compound & symmetry & functional & remark & result \\
\hline
In₂CrWO₆ & #148 & r²SCAN & - & total magnetic moment 0.00 μB per formula unit \\
Rb₃TaO₄ & #59 & r²SCAN & - & magnetic moment per formula unit 0.00 μB \\
Mg₉GaO₈ & #164 & r²SCAN & - & magnetic moment 0.00 μB per formula unit \\
Cs2Au3SnBi & R3m & r²SCAN & - & total magnetic moment 0.00 μB/formula unit \\
SrCdGe₂O₆ & #12 & r²SCAN & - & total magnetic moment 0.00 μB/formula unit \\
KPtCrF₆ & #216 & r²SCAN & - & magnetic moment 5.00 μB per formula unit \\
TlTaF₆ & #148 & r²SCAN & - & total magnetic moment per formula unit 0.00 μB \\
NbRuMo4 & Cmm2 & PBEsol+SOC & - & magnetic moment 0.44 μB/formula unit \\
CaCu5-type LaNi₅ & - & GGA-PBEsol & the magnetic order is undecided & magnetic moment 1.29 μB per formula unit \\
LaIr₂Be₂ & #139 & r²SCAN & - & magnetic moment 0.00 μB per formula unit \\
MnZnO₂ & #8 & GGA-PBEsol & - & total spin moment per formula unit 0.00 μB \\
CrB-type NdPt & - & MS-B86bl & other calculations of this phase find no net moment & total magnetic moment 3.31 μB/formula unit \\
CoPt4Cu2 & Cmmm & r²SCAN & - & net moment m per formula unit 2.83 Bohr magnetons \\
LiBa₂(BO₃)F₂ & #26 & r²SCAN & - & magnetic moment 0.00 μB/formula unit \\
Fe₅Co & #10 & HSE & - & total spin moment 16.41 μB per formula unit \\
NaBe6Br13 & R-3 & r2SCAN+rVV10 & - & magnetic moment per formula unit 0.00 μB \\
RbMnBr3 & P63/mmc & r2SCAN+U & - & magnetic moment 0.00 μB per formula unit \\
LaZn₂Ga₂ & #139 & GGA-PBEsol & - & net moment m per formula unit 0.00 Bohr magnetons \\
AlF3 & P4/nmm & r²SCAN & - & total magnetic moment 0.00 μB per formula unit \\
HoRu₂B₂ & #70 & r²SCAN & 4f moments left out & magnetic moment 0.00 μB per formula unit \\
Mn2FeGe & Ama2 & DFT-LDA & another spin order may be lower & total spin moment 5.41 μB/formula unit \\
CaMn3Si2 & P6/mmm & r²SCAN & - & total magnetic moment 0.00 μB per formula unit \\
FeSi-type MnSi & - & GGA-PBE & - & total magnetic moment 0.98 μB/formula unit \\
BiAlTe & R-3m & HSE06+D3 & - & net moment 0.00 μB/formula unit \\
Cs6RbSiAs7S15 & P1 & r²SCAN & - & total magnetic moment 0.00 μB/formula unit \\
Mn₃Pb & #194 & HSE12s & another spin order may be lower & total magnetic moment 13.94 μB per formula unit \\
Cd₃MnO₄ & #221 & GGA-PBEsol & - & magnetic moment 0.00 μB/formula unit \\
SrZrGeO5 & C2/c & r2SCAN+rVV10 & - & total spin moment per formula unit 0.00 μB \\
LiNi₃B₂ & #180 & GGA-PBE & - & magnetic moment 0.00 μB per formula unit \\
Th2MnN3 & C2/m & DFT-LDA & - & net moment per formula unit 0.00 μB \\
Ir₂SiO₆ & #193 & r²SCAN & the magnetic order is undecided & net moment m per formula unit 0.00 Bohr magnetons \\
KCaSF & #62 & r²SCAN & - & magnetic moment per formula unit 0.00 μB \\